MgZr3Pd4 [I4/mmm] | r2SCAN | occupation n_4d per Zr atom: 3.0 | DOS-weighted average of E − E_F over occupied Zr 4d states: -2.35 eV | occupation n_4d per Pd atom: 9.3 | DOS-weighted average of E − E_F over occupied Pd 4d states: -3.68 eV
C16H12FeN8 [C2/c, monoclinic] | r2SCAN+rVV10 | occupation n_1s per H atom: 0.6 | band center ε_1s − E_VBM of occupied H states: -6.37 eV
PbMgSn2Cl8 [P2/m, monoclinic] | r2SCAN+rVV10 | occupation n_6s per Pb atom: 2.0 | band center ε_6s − E_VBM of occupied Pb states: -6.70 eV | occupation n_6p per Pb atom: 1.2 | occupation n_5s per Sn atom: 2.0 | band center ε_5s − E_VBM of occupied Sn states: -4.60 eV | occupation n_5p per Sn atom: 1.3
HoRu2Si2 [I4/mmm] | r2SCAN | occupation n_5d per Ho atom: 2.0 | DOS-weighted average of E − E_F over occupied Ho 5d states: -2.83 eV | occupation n_4d per Ru atom: 7.6 | DOS-weighted average of E − E_F over occupied Ru 4d states: -2.50 eV | occupation n_3p per Si atom: 2.7 | DOS-weighted average of E − E_F over occupied Si 3p states: -3.60 eV
Nb6VW5 [Immm, orthorhombic] | r2SCAN | occupation n_4d per Nb atom: 4.3 | DOS-weighted average of E − E_F over occupied Nb 4d states: -2.10 eV | occupation n_3d per V atom: 3.8 | DOS-weighted average of E − E_F over occupied V 3d states: -1.43 eV | occupation n_5d per W atom: 4.9 | DOS-weighted average of E − E_F over occupied W 5d states: -2.00 eV
C14H24N6Rb2 [P-1, triclinic] | r2SCAN+rVV10 | occupation n_4p per Rb atom: 6.0 | band center ε_4p − E_VBM of occupied Rb states: -12.54 eV | occupation n_2p per C atom: 2.6 | band center ε_2p − E_VBM of occupied C states: -7.20 eV | occupation n_2p per N atom: 3.7 | band center ε_2p − E_VBM of occupied N states: -6.65 eV
Ni15Cu4Ga [P4/mmm, tetragonal] | r2SCAN | occupation n_4p per Ga atom: 2.6 | DOS-weighted average of E − E_F over occupied Ga 4p states: -4.40 eV
Cu2GaTe3 [Cc] | r2SCAN+rVV10 | occupation n_3d per Cu atom: 9.8 | DOS-weighted average of E − E_F over occupied Cu 3d states: -2.52 eV | occupation n_4s per Ga atom: 1.2 | DOS-weighted average of E − E_F over occupied Ga 4s states: -7.12 eV | occupation n_4p per Ga atom: 1.9 | occupation n_5s per Te atom: 1.7
Ba6Rh2Ag [P-31m, trigonal] | r2SCAN | occupation n_5p per Ba atom: 6.0 | DOS-weighted average of E − E_F over occupied Ba 5p states: -14.06 eV | occupation n_4d per Rh atom: 9.1 | DOS-weighted average of E − E_F over occupied Rh 4d states: -1.69 eV | occupation n_4d per Ag atom: 9.9 | DOS-weighted average of E − E_F over occupied Ag 4d states: -4.88 eV
Ni5Zn2 [Cccm, orthorhombic] | r2SCAN | occupation n_3d per Ni atom: 8.9 | DOS-weighted average of E − E_F over occupied Ni 3d states: -1.86 eV | occupation n_3d per Zn atom: 10 | DOS-weighted average of E − E_F over occupied Zn 3d states: -7.20 eV
BaZnGe [P-6m2] | r2SCAN | occupation n_4p per Ge atom: 4.2 | DOS-weighted average of E − E_F over occupied Ge 4p states: -1.93 eV
Pd8Al2Te [C2/m] | r2SCAN | occupation n_5p per Te atom: 3.9 | DOS-weighted average of E − E_F over occupied Te 5p states: -4.99 eV
C16H16BClFeO3 [P-1, triclinic] | r2SCAN+rVV10 | occupation n_3d per Fe atom: 6.8 | band center ε_3d − E_VBM of occupied Fe states: -1.31 eV | occupation n_1s per H atom: 0.7 | band center ε_1s − E_VBM of occupied H states: -5.23 eV | occupation n_2p per B atom: 1.5 | band center ε_2p − E_VBM of occupied B states: -3.84 eV
Fe2As3P [Pm, monoclinic] | r2SCAN | occupation n_3p per P atom: 3.4 | band center ε_3p − E_VBM of occupied P states: -3.64 eV
La3RuGa2 [Pnma] | r2SCAN | occupation n_4s per Ga atom: 1.2 | DOS-weighted average of E − E_F over occupied Ga 4s states: -6.08 eV | occupation n_4p per Ga atom: 2.1 | DOS-weighted average of E − E_F over occupied Ga 4p states: -1.51 eV
Rb4CeO4 [P-1, triclinic] | r2SCAN | occupation n_4p per Rb atom: 5.9 | band center ε_4p − E_VBM of occupied Rb states: -10.42 eV | occupation n_5d per Ce atom: 1.8 | band center ε_5d − E_VBM of occupied Ce states: -1.72 eV | occupation n_4f per Ce atom: 0.9 | band center ε_4f − E_VBM of occupied Ce states: -1.12 eV
Rb2KMoF6 [Fm-3m, cubic] | r2SCAN+U | occupation n_4p per Rb atom: 6.0 | band center ε_4p − E_VBM of occupied Rb states: -10.45 eV | occupation n_3p per K atom: 6.0 | band center ε_3p − E_VBM of occupied K states: -11.96 eV | occupation n_4d per Mo atom: 3.9 | band center ε_4d − E_VBM of occupied Mo states: -2.46 eV
LaYIr2Ga2 [P-3m1] | r2SCAN | occupation n_5d per La atom: 2.0 | DOS-weighted average of E − E_F over occupied La 5d states: -2.59 eV | occupation n_4f per La atom: 0.2 | DOS-weighted average of E − E_F over occupied La 4f states: -1.73 eV | occupation n_4d per Y atom: 2.0 | DOS-weighted average of E − E_F over occupied Y 4d states: -2.91 eV
Mn3Fe(PO4)4 [Cm, monoclinic] | r2SCAN+U | occupation n_3d per Mn atom: 4.9 | band center ε_3d − E_VBM of occupied Mn states: -3.41 eV | occupation n_3d per Fe atom: 5.6 | band center ε_3d − E_VBM of occupied Fe states: -6.03 eV | occupation n_3p per P atom: 1.0 | band center ε_3p − E_VBM of occupied P states: -5.58 eV
YPdZnGe2 [I-4m2, tetragonal] | r2SCAN | occupation n_4s per Ge atom: 1.4 | DOS-weighted average of E − E_F over occupied Ge 4s states: -9.64 eV | occupation n_4p per Ge atom: 3.3 | DOS-weighted average of E − E_F over occupied Ge 4p states: -3.77 eV
K4TlNp3Se8 [R-3m, rhombohedral] | r2SCAN+rVV10 | occupation n_5f per Np atom: 4.0 | DOS-weighted average of E − E_F over occupied Np 5f states: -0.90 eV | occupation n_4p per Se atom: 4.7 | DOS-weighted average of E − E_F over occupied Se 4p states: -2.43 eV
RbPaOS2 [P2_1/m, monoclinic] | r2SCAN+rVV10 | occupation n_2p per O atom: 4.5 | band center ε_2p − E_VBM of occupied O states: -2.58 eV | occupation n_3p per S atom: 4.6 | band center ε_3p − E_VBM of occupied S states: -1.19 eV
Ti2Ni2Cu2GaAl [P-4m2] | r2SCAN | occupation n_3d per Ti atom: 3.0 | DOS-weighted average of E − E_F over occupied Ti 3d states: -2.21 eV | occupation n_3d per Ni atom: 8.8 | DOS-weighted average of E − E_F over occupied Ni 3d states: -2.18 eV | occupation n_3d per Cu atom: 9.7 | DOS-weighted average of E − E_F over occupied Cu 3d states: -3.71 eV
Ni23B6 [Fm-3m, cubic] | r2SCAN | occupation n_3d per Ni atom: 8.8 | DOS-weighted average of E − E_F over occupied Ni 3d states: -2.17 eV | occupation n_2p per B atom: 2.8 | DOS-weighted average of E − E_F over occupied B 2p states: -4.89 eV